Computed values

TaNbV2O10 (Amm2)
functional: PW91
unit cell volume: 443.7 Å³
number of formula units Z: 2
volume per atom: 15.85 Å³

ZrTi₂WC₄ (C2/m)
functional: SOGGA11
unit cell volume: 176.4 Å³
number of atoms in the cell: 16

RhIrIn2 (P4/mmm)
functional: r2SCAN
volume of the conventional unit cell: 66.36 Å³
number of formula units Z: 1

VPtSSe₃ (Pm)
functional: HSE06+D3(BJ)
unit-cell volume: 112.8 Å³
number of formula units Z: 1

LiCuMoO4 (I-4)
functional: PBE
volume of the unit cell (14 atoms): 196.4 Å³
volume per atom: 14.03 Å³

Rb₃Sc₂AlSb₃H₃ (R3)
functional: PBEsol
unit cell volume (hexagonal axes, Z = 3): 1040 Å³

CaZn2P2 (P-3m1)
functional: r2SCAN+rVV10
cell volume V (Z = 1): 93.90 Å³

ThNiAl (P6̄2m)
functional: r2SCAN
conventional cell volume: 174.0 Å³
number of formula units Z: 3
volume per atom: 19.33 Å³

LaPd2Zn (P63/mmc)
functional: PBEsol
unit cell volume (Z = 2): 157.6 Å³

Sc₂SbS (C2/m)
functional: PET-MAD-S 1.6 (machine-learned potential)
volume of the unit cell (8 atoms): 169.8 Å³

tungsten phosphide (P6̄m2)
functional: LDA
unit cell volume (2 atoms): 28.11 Å³
volume per atom: 14.06 Å³

MgNbVO₆ (Cm)
functional: LDA+U
unit-cell volume: 203.3 Å³
number of atoms in the cell: 18

Ba₂MgAl₇ (P4̄m2)
functional: SevenNet-0 (machine-learned potential)
unit cell volume: 246.2 Å³
number of formula units Z: 1
volume per atom: 24.62 Å³

ZnIn₃Se₃S (Pm3̄m)
functional: r2SCAN
unit cell volume (Z = 1): 182.7 Å³

HfNbCrN₃ (P3m1)
functional: PBEsol
unit cell volume (6 atoms): 60.62 Å³

Sn2Si3Ge5 (Imm2)
functional: GFN1-xTB (tight binding)
cell volume V (20 atoms): 494.4 Å³
volume per atom: 24.72 Å³

L12 Pt₃Pb (Pm3̄m)
functional: r2SCAN
unit cell volume: 68.80 Å³
number of formula units Z: 1

HfTiRuPtSb2 (Cc)
functional: PBEsol
unit cell volume: 476.0 Å³
number of atoms in the cell: 24
volume per atom: 19.83 Å³

MoCo₃Si₄ (R3)
functional: r2SCAN
conventional cell volume (hexagonal axes, Z = 3): 282.2 Å³

beta-tellurium trioxide
functional: PBEsol+D3(BJ)
unit cell volume (hexagonal axes, Z = 6): 273.3 Å³
volume per atom: 11.39 Å³

K3AlF6 (I4/m)
functional: PET-MAD-S 1.6 (machine-learned potential)
volume of the unit cell (Z = 2): 307.3 Å³

Sc₃GaAlN₅ (Cm)
functional: PBEsol
cell volume: 206.0 Å³
number of atoms in the cell: 20
volume per atom: 10.30 Å³

MnPd4Au (P-1)
functional: PBEsol
cell volume V (Z = 1): 88.78 Å³

ZrTi₃Sb₂P₂ (P3m1)
functional: HSE06
unit cell volume: 147.4 Å³
number of atoms in the cell: 8